DFT results

CrRh2 (C2/m) by DFT (r2SCAN) => unit cell volume (6 atoms) 81.44 Å³
cubic HfTa3 (Fm-3m, #225) by DFT (r2SCAN) => unit cell volume (16 atoms) 302.0 Å³
orthorhombic Na9Pb4 (Cmcm, #63) by r²SCAN+rVV10 => unit cell volume (52 atoms) 1489 Å³, volume per atom 28.63 Å³
hexagonal yttrium orthoscandate (P63cm, #185) by DFT (r2SCAN) => unit cell volume 401.1 Å³, number of atoms in the cell 30
Ni2Pt6GeSi3 (Pm) by DFT (LDA) => unit cell volume 166.9 Å³, number of atoms in the cell 12, volume per atom 13.91 Å³
Nb2NiAl8 (P4/mmm) by r²SCAN+SOC => unit cell volume (Z = 1) 170.0 Å³
monoclinic Au4GaBi2Sb (P2/m, #10) by DFT (r2SCAN) => unit cell volume (Z = 1) 185.2 Å³, volume per atom 23.15 Å³
monoclinic La2O(CN2)2 (Pm, #6) by r²SCAN+rVV10 => unit cell volume (9 atoms) 130.8 Å³
rhombohedral Pb3Zn2S4Se (R3m, #160) by MACE-MPA-0+D3(BJ) (machine-learned potential) => unit cell volume (hexagonal axes, 30 atoms) 681.6 Å³
rhombohedral Al5N2As2Sb (R3m, #160) by DFT (PBEsol) => unit cell volume (hexagonal axes) 543.2 Å³, number of formula units Z 3
Ga2SeTe2 (Cm) by DFT (r2SCAN) => unit cell volume (10 atoms) 302.1 Å³, volume per atom 30.21 Å³
trigonal Ti5As6 (P-31m, #162) by DFT (r2SCAN) => unit cell volume (Z = 1) 207.1 Å³
monoclinic FrCdI3 (C2/m, #12) by DFT (PBEsol) => unit cell volume (Z = 4) 931.8 Å³
triclinic Co2Ag3Al2 (P-1, #2) by EAM (force field) (remark: doubtful: it relaxed to a cell whose proportions differ from the given one's by over 8%) => unit cell volume (7 atoms) 106.7 Å³
tetragonal AgCuHgGeTe4 (I-4, #82) by optPBE-vdW => unit cell volume (Z = 2) 510.2 Å³, volume per atom 31.89 Å³
hexagonal trilithium bismuthide (P63/mmc, #194) by DFT (PBE) => unit cell volume (8 atoms) 169.0 Å³
cubic BeHg3Te4 (P-43m, #215) by AM05 => unit cell volume (Z = 1) 250.6 Å³
tetragonal scandium orthotantalate (P-421m, #113) by DFT (r2SCAN) => unit cell volume 142.1 Å³, number of formula units Z 2
MoCr4Mg (F-43m) by PET-OMat-S (machine-learned potential) => unit cell volume (Z = 4) 320.6 Å³, volume per atom 13.36 Å³
hexagonal Ti4Co3 (P63/m, #176) by MEAM (force field) => unit cell volume (14 atoms) 188.8 Å³, volume per atom 13.48 Å³
tetragonal ordered Cs1.5Rb0.5O (P-4m2, #115) by DFT (r2SCAN) => unit cell volume 177.9 Å³, number of atoms in the cell 6
RaCdTlH (P4/nmm) by rev-vdW-DF2 => unit cell volume (8 atoms) 217.6 Å³
monoclinic Rb2Mn8O17 (C2/m, #12) by PBE+U => unit cell volume (54 atoms) 715.0 Å³
rhombohedral Pt2Cu3 (R-3m, #166) by DFT (r2SCAN) => unit cell volume (hexagonal axes, 15 atoms) 198.9 Å³